r2SCAN+rVV10 predicts that BaPdAu in P6<sub>3</sub>/mmc, #194 has a cell volume of 159.5 Å³ and a number of formula units Z of 2.

SOGGA gives Ba3Mg3In2Ga in P-62m a cell volume of 276.3 Å³, a number of formula units Z of 1 and a volume per atom of 30.70 Å³.

DFT-r2SCAN gives Ta2Ge in I4/mmm a cell volume of 101.9 Å³ and a number of atoms in the cell of 6.

rev-vdW-DF2 gives KTl2InF4 in Pm (remark: doubtful: it relaxed to a cell whose proportions differ from the given one's by over 8%) a cell volume (Z = 1) of 170.1 Å³ and a volume per atom of 21.26 Å³.

r2SCAN+rVV10 predicts that Cd<sub>2</sub>Pa<sub>2</sub>O<sub>7</sub> in Fd-3m, #227 has a cell volume of 1345 Å³ and a number of atoms in the cell of 88.

DFT-PBEsol predicts that MnNiTe<sub>2</sub> in R-3m, #166 has a cell volume (hexagonal axes, Z = 3) of 235.9 Å³.

DFT-r2SCAN predicts that LaPd<sub>5</sub>Al<sub>2</sub> in I4/mmm, #139 has a cell volume of 264.3 Å³ and a number of formula units Z of 2.

DFT-r2SCAN gives CaPd<sub>2</sub>Au<sub>4</sub> in I4/mmm, #139 a cell volume of 259.4 Å³ and a number of atoms in the cell of 14.

GFN1-xTB (tight binding) gives Ga<sub>2</sub>Al<sub>2</sub>P<sub>3</sub>As in P3m1, #156 a cell volume of 175.8 Å³ and a number of formula units Z of 1.

DFT-PBEsol gives TiAg in Pm-3m, #221 a cell volume of 33.77 Å³ and a number of formula units Z of 1.

DFT-r2SCAN predicts that Ca<sub>6</sub>Ir<sub>2</sub>In in Immm, #71 has a cell volume (36 atoms) of 1016 Å³.

HSEsol predicts that BaSrP2Se6 in P21, #4 has a cell volume (20 atoms) of 546.0 Å³ and a volume per atom of 27.30 Å³.

DFT-PBE gives ordered In<sub>0.5</sub>Al<sub>0.5</sub>Sb in R3m, #160 a cell volume (hexagonal axes) of 398.1 Å³, a number of atoms in the cell of 12 and a volume per atom of 33.17 Å³.

DFT (LDA) predicts that Al<sub>6</sub>P<sub>5</sub>As in C222, #21 has a cell volume (24 atoms) of 488.8 Å³ and a volume per atom of 20.37 Å³.

DFT-PBE predicts that Fe<sub>2</sub>CoNi in P4/mmm, #123 has a cell volume (4 atoms) of 46.59 Å³.

DFT-PBE gives NiAs-type CrSb a cell volume of 81.90 Å³ and a number of atoms in the cell of 4.